First-principles data

| compound | space group | method | remark | result |
|---|---|---|---|---|
| Li2RhGa | F-43m | PBE | - | unit-cell volume (16 atoms) 215.4 Å³; volume per atom 13.46 Å³ |
| InAuGeS₄ | #82 | r2SCAN | - | cell volume V (14 atoms) 337.5 Å³; volume per atom 24.10 Å³ |
| Sc6Ru3Pd2 | Immm | PBEsol | - | unit cell volume (Z = 2) 386.5 Å³; volume per atom 17.57 Å³ |
| Al₃TiZr₄ | #69 | PBEsol | - | unit cell volume 607.8 Å³; number of atoms in the cell 32 |
| MgZn5Se4Te2 | P31m | PBEsol | - | cell volume 298.2 Å³; number of formula units Z 1 |
| AuZnRbS₂ | #67 | r²SCAN+rVV10 | - | unit cell volume (20 atoms) 487.2 Å³; volume per atom 24.36 Å³ |
| BiScSe | #139 | PBEsol | - | unit cell volume (12 atoms) 291.1 Å³ |
| ZnCu₂Ba | #59 | r2SCAN | - | volume of the unit cell (8 atoms) 178.9 Å³ |
| Cu₃RhMg₂ | #194 | r2SCAN | - | volume of the unit cell 172.9 Å³; number of atoms in the cell 12 |
| Co₃DyAs₂ | #12 | PBE | - | unit cell volume 523.4 Å³; number of atoms in the cell 36 |
| V₄Ba₂Te₃O₁₈ | #15 | r²SCAN+D4 | - | unit cell volume 1615 Å³; number of formula units Z 4 |
| Hf3PbO | Cmcm | PET-OMAD-S (machine-learned potential) | - | unit cell volume 352.8 Å³; number of atoms in the cell 20 |
| TaRbF₆ | #132 | r2SCAN | - | cell volume V 295.5 Å³; number of atoms in the cell 16 |
| bcc Ta | - | BLYP | - | cell volume V (2 atoms) 37.56 Å³ |
| FeSi₂ | #64 | revPBE | - | unit-cell volume (Z = 16) 607.2 Å³; volume per atom 12.65 Å³ |
| HgPb₂H₆ | #139 | LDA | - | unit cell volume (Z = 2) 210.4 Å³ |
| MgNbCu2 | Fm-3m | HSE06 | - | volume of the unit cell (16 atoms) 238.5 Å³ |
| Ti3Mn3InBi | Amm2 | PBEsol | doubtful | unit cell volume (16 atoms) 255.7 Å³ |
| Al₄Ni₂PtIr | #166 | PBEsol | - | unit cell volume (hexagonal axes, Z = 3) 310.5 Å³; volume per atom 12.94 Å³ |
| Na5Ti2S6 | C2/c | r2SCAN | - | unit-cell volume (52 atoms) 1260 Å³ |
| Sn₂SiGe₃ | #8 | PBEsol | - | unit cell volume (12 atoms) 312.3 Å³ |
| CdMg₂O₃ | #164 | LDA | - | volume of the conventional unit cell (Z = 1) 62.56 Å³ |
| SiSn | #164 | PBE | - | volume of the conventional unit cell 110.2 Å³; number of formula units Z 2; volume per atom 27.55 Å³ |
| NdB6 | Pm-3m | SevenNet-l3i5 (machine-learned potential) | - | conventional cell volume 70.78 Å³; number of formula units Z 1 |